First-principles data

In₈FeSc₂ [P4/mmm, #123] / r²SCAN / volume of the conventional unit cell: 242.3 Å³ / number of formula units Z: 1
K₄IBr₂Cl [I4/mmm, #139] / GGA-PBEsol / volume of the conventional unit cell: 504.6 Å³ / number of formula units Z: 2 / volume per atom: 31.54 Å³
PdPtRuW [Pmmm, #47] / HSE / volume of the conventional unit cell (4 atoms): 58.03 Å³ / volume per atom: 14.51 Å³
Y₆Sb₅ [C2/m, #12] / r²SCAN / volume of the conventional unit cell: 695.2 Å³ / number of atoms in the cell: 22
wurtzite InSb [P63mc] / PET-OMat-S (machine-learned potential) / volume of the conventional unit cell: 146.1 Å³ / number of atoms in the cell: 4
W₂SmTlO₈ [C2/m, #12] / r²SCAN / volume of the conventional unit cell (48 atoms): 670.6 Å³ / volume per atom: 13.97 Å³
Ni₂Sc₃Si₃ [Cmcm, #63] / GGA-PBEsol / volume of the conventional unit cell (Z = 4): 489.6 Å³ / volume per atom: 15.30 Å³
BaLiSb [P6₃/mmc, #194] / PET-MAD-S 1.6 (machine-learned potential) / volume of the conventional unit cell: 191.9 Å³ / number of formula units Z: 2 / volume per atom: 31.99 Å³
Y₄CS₃ [I4/mmm, #139] / r²SCAN / volume of the conventional unit cell: 322.9 Å³ / number of formula units Z: 2
KRbSiF2Cl4 [Cm] / vdW-DF3-opt1 / volume of the conventional unit cell (Z = 2): 402.1 Å³
Ti3Pt [Pm-3m] / r²SCAN / volume of the conventional unit cell (4 atoms): 64.63 Å³
K2Fe3CuAs4 [C222] / r²SCAN+rVV10 / volume of the conventional unit cell (Z = 2): 416.6 Å³ / volume per atom: 20.83 Å³
hR24-WB₃ / GGA-PBEsol / volume of the conventional unit cell (hexagonal axes, 24 atoms): 218.1 Å³
Hf₂BiYO₈ [P1, #1] / r²SCAN / volume of the conventional unit cell: 148.2 Å³ / number of atoms in the cell: 12
Hf2ZrCN2 [Pm] / GGA-PBEsol / volume of the conventional unit cell (12 atoms): 141.6 Å³ / volume per atom: 11.80 Å³
IrVB₂O₆ [R3̄, #148] / r²SCAN+U / volume of the conventional unit cell (hexagonal axes, 30 atoms): 273.3 Å³ / volume per atom: 9.110 Å³
ZrSrO₂S [P4/mmm, #123] / GGA-PBEsol / volume of the conventional unit cell (Z = 1): 87.53 Å³ / volume per atom: 17.51 Å³
Zn₃TeO₆ [P2₁/c, #14] / r²SCAN / volume of the conventional unit cell: 210.8 Å³ / number of formula units Z: 2
InAl₂Sc [P4/mmm, #123] / GGA-PBEsol / volume of the conventional unit cell: 74.04 Å³ / number of formula units Z: 1
Cu₃Ru₄NiH₂ [P3m1, #156] / r²SCAN / volume of the conventional unit cell: 106.9 Å³ / number of atoms in the cell: 10
AlN [P4₂/mnm, #136] / GGA-PBEsol / volume of the conventional unit cell (Z = 4): 87.13 Å³
ZnCdMg₂O₄ [R3m, #160] / GGA-PBEsol / volume of the conventional unit cell (hexagonal axes, 24 atoms): 247.6 Å³ / volume per atom: 10.31 Å³
LaSbO4 [Pbcn] / MACE-MPA-0 (machine-learned potential) / volume of the conventional unit cell: 369.3 Å³ / number of atoms in the cell: 24 / volume per atom: 15.39 Å³
Zn₂ScSbO₆ [R3, #146] / optB88-vdW / volume of the conventional unit cell (hexagonal axes, Z = 3): 346.3 Å³